First-principles data

PBEsol gives In2Ga5N4As3 (space group Cm) a frequency of the lowest Γ-point optical mode (negative values denote imaginary frequencies) of 53.01 cm-1.
r2SCAN predicts that Nb6InBi (space group Pm-3) has an E_form of -0.04 eV/atom.
r2SCAN predicts that TlNiNpS3 (space group P21/m) has a N_6s(EF) of Tl in states/(eV·Tl atom) of 0.004, a N_6p(EF) of Tl in states/(eV·Tl atom) of 0.026, a N_3d(EF) of Ni in states/(eV·Ni atom) of 0.46, a N_6d(EF) of Np in states/(eV·Np atom) of 0.033, a N_5f(EF) of Np in states/(eV·Np atom) of 0.48 and a N_3p(EF) of S in states/(eV·S atom) of 0.055.
r2SCAN shifted to the HSE06 gap gives SrCa3Hf4O12 (space group Pm) a photon energy hν at the 1 per micron onset of direct absorption of 6.20 eV, a calculated E_onset − Eg of 0.13 eV, a photon energy hν at the 10 per micron onset of direct absorption of 6.48 eV, an α_direct at λ = 589 nm of 0.00 per μm and a limiting efficiency of a 0.5-micrometre-thick solar cell based on the direct absorption spectrum of 0.0 %.